{"compound": "VSe", "space_group": "No. 194", "method": "r²SCAN", "total spin moment [μB/formula unit]": 0.00}
{"compound": "Sr2MnI6", "space_group": "No. 162", "method": "HSE06", "remark": "another spin order may be lower", "total spin moment [μB/formula unit]": 5.00}
{"compound": "Ti2Zn", "space_group": "No. 63", "method": "r²SCAN", "total spin moment [μB/formula unit]": 0.00}
{"compound": "Y4Ag", "space_group": "I4/m", "method": "r²SCAN", "total spin moment [μB/formula unit]": 0.00}
{"compound": "Ba2SeO5", "space_group": "No. 107", "method": "HSE06+D3", "total spin moment [μB/formula unit]": 0.00}
{"compound": "Cs3Sn2Br9", "space_group": "No. 156", "method": "r²SCAN", "total spin moment [μB/formula unit]": 0.00}
{"compound": "BaAg2CuV2O8", "space_group": "No. 2", "method": "r²SCAN", "remark": "the magnetic order is undecided", "total spin moment [μB/formula unit]": 0.00}
{"compound": "Ag2Se", "space_group": "P212121", "method": "r²SCAN+rVV10", "total spin moment [μB/formula unit]": 0.00}
{"compound": "NiC2N2SeS", "space_group": "No. 8", "method": "LDA", "remark": "another spin order may be lower", "total spin moment [μB/formula unit]": 1.73}
{"compound": "CaRu15C64O64", "space_group": "No. 12", "method": "r²SCAN+rVV10", "total spin moment [μB/formula unit]": 0.00}
{"compound": "alpha-CaF2", "method": "r²SCAN", "total spin moment [μB/formula unit]": 0.00}
{"compound": "tetragonal GdC2", "method": "r²SCAN+rVV10", "remark": "not the ground state", "total spin moment [μB/formula unit]": 7.00}
{"compound": "Ag2InGaTe3Se", "space_group": "No. 1", "method": "r²SCAN", "total spin moment [μB/formula unit]": 0.00}
{"compound": "PuGe3", "space_group": "No. 221", "method": "PBEsol", "remark": "not the ground state", "total spin moment [μB/formula unit]": 0.00}
{"compound": "Ni2S3", "space_group": "No. 31", "method": "r²SCAN+rVV10", "total spin moment [μB/formula unit]": 0.00}
{"compound": "TlCr3O8", "space_group": "C2/m", "method": "r²SCAN", "total spin moment [μB/formula unit]": 0.00}
{"compound": "Ca5MgIr2O12", "space_group": "No. 1", "method": "HSE06", "remark": "another spin order may be lower", "total spin moment [μB/formula unit]": 6.0}
{"compound": "Sc4Te3", "space_group": "No. 65", "method": "r²SCAN", "total spin moment [μB/formula unit]": 0.00}
{"compound": "Cs8Pb3Sn2S4", "space_group": "No. 1", "method": "r²SCAN+rVV10", "total spin moment [μB/formula unit]": 0.00}
{"compound": "In4Ga4GeSiTe8", "space_group": "No. 81", "method": "r²SCAN+rVV10", "total spin moment [μB/formula unit]": 0.00}
{"compound": "PdIn2GeTe5", "space_group": "P21/m", "method": "r²SCAN+rVV10", "total spin moment [μB/formula unit]": 0.00}
{"compound": "Ta5Co", "space_group": "No. 65", "method": "HSE06", "remark": "other calculations of this phase find no net moment", "total spin moment [μB/formula unit]": 0.74}
{"compound": "Hf2VS2Se4", "space_group": "Cm", "method": "HSE06+D3(BJ)", "remark": "another spin order may be lower", "total spin moment [μB/formula unit]": 1.37}
{"compound": "Y16CdSi11", "space_group": "No. 81", "method": "r²SCAN", "remark": "the magnetic order is undecided", "total spin moment [μB/formula unit]": 1.65}
{"compound": "EuNi2B2C", "space_group": "No. 139", "method": "PBE", "total spin moment [μB/formula unit]": 0.00}
{"compound": "SrCaFeSnO6", "space_group": "No. 216", "method": "BEEF-vdW", "total spin moment [μB/formula unit]": 4.00}
{"compound": "Ca12La", "space_group": "No. 87", "method": "PBE", "total spin moment [μB/formula unit]": 0.00}
{"compound": "Ta4V2Re4O29", "space_group": "No. 155", "method": "r²SCAN+rVV10", "total spin moment [μB/formula unit]": 0.00}
{"compound": "Mn3Cr2I12", "space_group": "No. 148", "method": "r²SCAN+U+rVV10", "total spin moment [μB/formula unit]": 21.00}
{"compound": "NaLiHgS2", "space_group": "No. 156", "method": "r²SCAN", "total spin moment [μB/formula unit]": 0.00}
{"compound": "RbLa2Se3", "space_group": "No. 194", "method": "r²SCAN", "total spin moment [μB/formula unit]": 0.00}
{"compound": "Ti3ReAu2", "space_group": "No. 123", "method": "LDA", "total spin moment [μB/formula unit]": 0.00}